Computed values

ST12 Ge, substitutional Br atom (Br$_{Ge}$) (site 1 of 2), 1 in 48 by MACE-MPA-0 (machine-learned potential) -> substitution energy 0.01 eV
RhScCa$_{3}$O$_{6}$ (space group No. 167) by HSE -> electronic permittivity 4.20, refractive index 2.05, birefringence 0.212, reflectance below the gap 0.118, electronic polarisability 16.4 Å³ per formula unit
AlMnSi (space group No. 62), at 600 K by r²SCAN -> frequency below which heat is carried in 100 nm grains (50%) 179 cm-1, frequency below which heat is carried in 100 nm grains (90%) 336 cm-1
double perovskite SnMgLa$_{2}$O$_{6}$ by HSE -> energy of formation -2.89 eV per atom
ZnPtMg (space group No. 189) by r²SCAN -> interband ε2 (3 eV) 9.5, interband ε2 (5 eV) 4.9
Hf$_{2}$Sc$_{7}$ (space group No. 162) by r²SCAN -> elastic constant (C11) 109 GPa, elastic constant (C12) 50.0 GPa, elastic constant (C13) 28.4 GPa, elastic constant (C33) 122 GPa, elastic constant (C44) 14.0 GPa, elastic constant (C15) 6.0 GPa
Ca2FeReO6 (space group P21/c) by PBEsol+U -> electronic permittivity 10.7, ionic permittivity 15.7, refractive index 3.26, birefringence 0.275, reflectance below the gap 0.282, electronic polarisability 21.0 Å³ per formula unit
CuLa$_{2}$S$_{4}$ (space group No. 14) by r²SCAN -> field gradient Vzz (Cu) 7.85 ×10²¹ V/m², field gradient's asymmetry (Cu) 0.17, quadrupole coupling size (Cu) 41.8 MHz, highest NQR line (Cu) 21.0 MHz